formula  symmetry  system  theory  remark  electron effective mass [m0]
AuAgCl6  R-3, rhombohedral  -  r2SCAN  doubtful  0.68
C2H8CdCl3N  P2_1/c, monoclinic  -  r2SCAN+rVV10  -  0.96
Ca3Sn2O7  Cmcm, orthorhombic  -  r2SCAN  -  0.45
MgCd2Se3  Imm2, orthorhombic  -  r2SCAN+rVV10  -  0.16
BaGa2Se4  Cccm  -  SCAN  -  0.38
K2SnCl6  P-3m1  -  r2SCAN+rVV10  -  0.59
Pb4VO5(BO3)  P2_1/c, monoclinic  -  r2SCAN  -  5.00
C8H10Br3Cu2NO2  P-1, triclinic  -  r2SCAN+rVV10  -  12.00
SO2Cl2  Fdd2, orthorhombic  4 GPa  HLE17  doubtful  1.79
Ba2Ca4SeS5  C2/m, monoclinic  -  PBEsol+D3(BJ)  doubtful  0.41
BaFe2OS2  Pmmn, orthorhombic  -  r2SCAN  -  6.20
TlPbInCl6  P312  -  r2SCAN+rVV10  -  0.92
Fe4Sb5O13  P-1, triclinic  -  HISS  not the ground state; doubtful  2.84
Ca2PbSnCl8  P2/m, monoclinic  -  r2SCAN+rVV10  -  0.75
K2Li2PuO4  C2/m, monoclinic  -  r2SCAN  -  25.00
ZnY2GeN4  I-42m  -  r2SCAN  -  0.24
MgCd3Zn2S6  P3m1, trigonal  -3% biaxial strain parallel to (11-20), zero out-of-plane strain  r2SCAN  -  0.22
AuScGeS3  Cmcm  -  r2SCAN  -  0.50
CaV2O6  C2/c, monoclinic  -  r2SCAN  -  3.40
CmAt2  R3m, rhombohedral  -  r2SCAN+rVV10  -  1.60
AlBN2  Aem2, orthorhombic  -  r2SCAN+rVV10  -  0.52
C21H14O2S  P2_1, monoclinic  -  r2SCAN+rVV10  -  18.00
Ga2AlPAs2  Cm, monoclinic  -  BLYP  -  0.05
Fr2KGa3F12  R-3m  -  r2SCAN  -  0.49
KBiMgS3  P2_1/m, monoclinic  -  r2SCAN+rVV10  -  0.69
NaInPo2  I4/mcm  -  r2SCAN+rVV10  -  0.20
ScLiTe2  R3m, rhombohedral  -  TASK  -  0.82
CsRbAgP  Ama2, orthorhombic  -  r2SCAN+rVV10  -  0.55
Ca2SnSe4  Cmmm, orthorhombic  -  r2SCAN+rVV10  -  0.30
K2MgPuSe4  P2/m, monoclinic  -  r2SCAN+rVV10  -  11.00
Rb2Al2O(AsO4)2  P-1, triclinic  -  r2SCAN  -  0.50
NaLiSc2S4  P3m1, trigonal  -4.5% biaxial strain parallel to (0001), zero out-of-plane strain  HSE06  -  0.64